formula	symmetry	case	functional	remark	result
NH4Y(SO4)2·H2O	P21/c	-	r²SCAN	-	distance to the convex hull 0.0 meV per atom; cohesive energy 4.43 eV/atom; ρ_calc 2.76 g cm⁻³
ZnWO3F2	Cmcm	interstitial H, in the growth that favours it most	r2SCAN with HSE06 band edges	-	defect formation energy with E_F halfway between the VBM and CBM -0.34 eV
intermetallic Nb4Ru	C2/m	-	r²SCAN	-	V_zz(Ru) -1.34 ×10²¹ V/m²; η_Q(Ru) 0.60; absolute value of eQV_zz/h at the ruthenium nucleus 14.9 MHz; max. NQR freq. (Ru) 4.20 MHz
GeRu5Si2Zr2	P4/mbm	-	r²SCAN	-	electron occupation of the 4d subshell per zirconium atom 2.9; mean energy of the filled zirconium 4d states measured from the Fermi level -2.77 eV; electron occupation of the 4d subshell per ruthenium atom 7.5; mean energy of the filled ruthenium 4d states measured from the Fermi level -2.87 eV; electron occupation of the 4s subshell per germanium atom 1.3; mean energy of the filled germanium 4s states measured from the Fermi level -9.71 eV
fcc Cu(110) on top of tetragonal CdGeAs2(110), lattice match 2	-	-	r2SCAN+rVV10 with HSE06 band edges	this method failed a lab check: a barrier's change between two metals on one substrate	electron barrier height 0.0139 eV; hole barrier height 0.440 eV
magnesium vanadium oxide Mg2V2O7	C2/m	-	r²SCAN	-	wavenumber of the most intense infrared band 644 cm^-1; band strength A of the most intense IR absorption 2964 km/mol; IR intensity summed over all modes 13729 km/mol; highest polar LO phonon frequency 1032 cm^-1
cubic ZnSe(100)/tetragonal SrS2(112) interface	-	-	r2SCAN+rVV10	-	work of separation 0.838 J/m²; shortest nearest-neighbour distance across the interface 2.28 Å; interface dipole (ID) 1.20 eV
intermetallic Mg2IrAg2	I4/mmm	-	r²SCAN	-	Im ε_inter at ħω = 3 eV 8.3; Im ε_inter at ħω = 5 eV 4.3
intermetallic ScAu2In2	Pmmn	-	r²SCAN	-	V_zz(Sc) -1.83 ×10²¹ V/m²; η_Q(Sc) 0.75; absolute value of eQV_zz/h at the scandium nucleus 9.74 MHz; max. NQR freq. (Sc) 1.96 MHz
Al3Ga4H4K8MnO20	P1	-	r²SCAN	-	E_f -2.04 eV/atom
tantalum vanadium phosphide TaV2P	Cmcm	-	r²SCAN	-	elastic modulus c11 360 GPa; elastic modulus c12 157 GPa; elastic modulus c13 157 GPa; elastic modulus c22 383 GPa; elastic modulus c23 152 GPa; elastic modulus c33 370 GPa
cesium rubidium copper antimonide Cs4RbCuSb2	R-3m	-	r²SCAN	-	bandgap (r2SCAN, SOC not included) 1.21 eV
intermetallic Ba3Au2Al3	Cmcm	-	r²SCAN	-	plasma frequency ω_p 2.79 eV; √⟨v_F²⟩ 3.75 ×10⁵ m/s; product of resistivity and mean free path 25.1 ×10⁻¹⁶ Ω m²; smallest intraband plasma frequency 2.28 eV; largest principal plasma frequency 3.38 eV; best-axis ρλ 16.9 ×10⁻¹⁶ Ω m²
strontium lead tin oxide SrPbSn2O6	I-42m	ε_biax = -1.5% in the (100) plane	WC	-	m_e* 0.41 m₀
RhIrSe6	P-1	193Ir Mössbauer spectrum	r²SCAN	-	isomer shift at Ir nuclei with respect to a metallic Ir absorber -0.75 mm/s
magnesium yttrium nitride MgY3N	Pm-3m	(001) biaxial strain, ε_∥ = +3%, ε_⊥ = 0	GGA-PBEsol	-	softest optical mode frequency at q = 0 (negative if unstable) 116.7 cm^-1
Cd2MgO2S2Zn	Pm	-	GGA-PBEsol	-	m_e* 0.16 m₀
CaNi2O4	Pbcm	-	r2SCAN+U	-	elastic modulus c44 93.6 GPa; elastic modulus c55 77.4 GPa; elastic modulus c66 78.8 GPa
Ba2AgTaO6	Fm-3m	-	r²SCAN	-	antiferromagnetic ordering temperature 330 K; mean-field ordering temperature 450 K; T_CW -452 K; magnon energy bandwidth 188 meV
B33 NiZr	Cmcm	-	r²SCAN	-	ε_1 at 633 nm 0.18; imaginary part of the dielectric constant at a wavelength of 633 nm 21
intermetallic ScTaCo2Bi2	Pmn21	-	r²SCAN	-	E_f -0.22 eV/atom
intermetallic V3Cr2GaSn2	I4/m	(2 1 1) slab	r²SCAN	-	work function Φ 3.81 eV
O22Pr4Si4V5	P-1	-	r2SCAN+U shifted to the HSE06 gap	-	zero-frequency electronic refractive index 2.31; high-frequency dielectric constant 5.34; real refractive index (589 nm) 1.86; Δn (long-wavelength limit) 0.547; birefringence Δn at 589 nm 0.361; direct-transition absorption onset at α = 1 × 10⁴ cm⁻¹ 1.32 eV
spinel CuCo2Se4	Fd-3m	-	r²SCAN	-	Im ε_inter at ħω = 0.5 eV 18; Im ε_inter at ħω = 0.75 eV 33; Im ε_inter at ħω = 1 eV 8.2; Im ε_inter at ħω = 1.25 eV 11; Im ε_inter at ħω = 1.5 eV 15; Im ε_inter at ħω = 2 eV 16